Computed values

L21 Pd2TiIn; r2SCAN meta-GGA; mass per unit volume 9.51 g/cm3; formation energy ΔE_cp relative to the most competing phases -26 meV per atom; E_coh per atom 4.44 eV per atom; total DOS at the Fermi energy 0.84 per eV per atom
Ta-Cr-Mn compound Ta4CrMn3 [No. 123]; r2SCAN meta-GGA (remark: metallic, and in good metals electrons carry most of the heat); Pugh's ratio B/G 2.01; speed of longitudinal sound waves 5.41 km s⁻¹; transverse acoustic velocity 2.96 km s⁻¹; average speed of sound 3.30 km s⁻¹; Θ_D 405 K; minimum lattice thermal conductivity 1.1 W/m-K
Fm-3m Ag(111) on P3121 Te(10-10); r2SCAN+rVV10; minimum distance across the interface d_min 2.65 Å; interface dipole 0.09 eV
BaSm2Te4 [Pnma]; HSE06 hybrid DFT (remark: 4f levels left out); calculated min. direct gap 1.34 eV; calculated E_g (with SOC) 1.13 eV
ScRh6Al5 [Cmmm]; r2SCAN meta-GGA; Rh–Al nearest-neighbor distance 2.57 Å; Sc–Rh nearest-neighbor distance 2.65 Å
Cu4SiAsSe4 [No. 82]; r2SCAN meta-GGA; magnetic moment per atom 0.00 μB per atom
Rh-V-In compound Rh2VIn [No. 123]; r2SCAN meta-GGA; occupation n_5p per In atom 2.2; barycentre of the filled part of the In 5p band referenced to the Fermi energy -4.11 eV
Ta-Pd-Zn compound TaPd9Zn2 [No. 123]; r2SCAN meta-GGA; interband contribution to ε_2 at 0.5 eV 65; interband contribution to ε_2 at 0.75 eV 42; interband contribution to ε_2 at 1 eV 29; interband contribution to ε_2 at 1.25 eV 26; interband contribution to ε_2 at 1.5 eV 28; interband contribution to ε_2 at 2 eV 41
strontium aluminum tungsten oxide Sr3Al2WO9 [No. 164], holes in the valence band; r2SCAN+SOC; maximum S²σ/τ at 300 K 20 ×10¹⁰ W/(m K² s); maximum S²σ/τ at 600 K 51 ×10¹⁰ W/(m K² s); maximum S²σ/τ at 900 K 69 ×10¹⁰ W/(m K² s)
sodium lithium strontium selenide NaLi3Sr2Se4 [No. 8]; HSE06 hybrid DFT; E_form -1.68 eV per atom
Nb5Ge3C [No. 193]; r2SCAN meta-GGA; B_0 194 GPa
strontium lanthanum manganese oxide Sr3LaMn2O8 [No. 38]; HSE06 hybrid DFT; calculated band gap in one spin channel 4.30 eV
Ni-Cu-Sn compound NiCuSn [No. 139], in the AgCuSn lattice; DFT (PBEsol); N(E) within ~0.2 eV of E_F 0.707 states/eV per atom
Sr3GaRhO6 [R-3c], at 300 K; r2SCAN meta-GGA; frequency below which phonons contribute 50% of κ_L in 100 nm grains 77 cm^-1; frequency below which phonons contribute 90% of κ_L in 100 nm grains 244 cm^-1
barium osmium bismuth oxide Ba2OsBiO6 [No. 148], uniaxial strain ∥ [1-100]: +1.5%; MACE-MPA-0 (machine-learned potential) (remark: not the ground state); softest optical mode frequency at q = 0 (negative if unstable) 51.99 cm^-1
W3ZrS7Te [No. 156], at a pressure of 4 GPa; r2SCAN+D3(BJ); average volume per atom 18.5 Å³ per atom
Pt-Zn compound Pt2Zn [No. 139]; r2SCAN meta-GGA; occupation n_5d per Pt atom 9.2; barycentre of the filled part of the Pt 5d band referenced to the Fermi energy -3.14 eV; occupation n_3d per Zn atom 10; barycentre of the filled part of the Zn 3d band referenced to the Fermi energy -7.28 eV
Mg11Pd4Pt9 [Cmmm]; r2SCAN meta-GGA; EFG asymmetry parameter η at the Pd site 1; Pd quadrupolar coupling constant C_Q (absolute value) 67.9 MHz; highest-frequency Pd NQR line 18.0 MHz
wurtzite GaN [P63mc], Li on Ga's site next to Sn on Ga's site; HSE06 hybrid DFT; net spin magnetic moment m_s at defect charge 0 1 μB; net spin magnetic moment m_s at defect charge -1 0 μB
titanium tin silicide Ti5Sn3Si [No. 193]; r2SCAN meta-GGA; R at λ = 450 nm 44 %; R at λ = 550 nm 46 %; R at λ = 633 nm 52 %; R at λ = 650 nm 53 %
Ag3Bi3TiS8 [R-3m]; r2SCAN meta-GGA; energy offset between the first and second valence bands 0.21 eV
Ru-Al compound Ru4Al13 [No. 12]; r2SCAN meta-GGA; average QTAIM atomic volume of Ru 37.4 Å3; average QTAIM atomic volume of Al 8.6 Å3
strontium chromium ruthenium oxide Sr4CrRuO8 [No. 65]; r2SCAN+U; formation energy relative to the convex hull 0.0 meV per atom; mass per unit volume 5.58 g/cm3
scandium orthoaluminate (ScAlO3), (010)-oriented slab, slab thickness of about 8 Å, surface indexed in the ordered cell; HISS+SOC; ionization potential 6.91 eV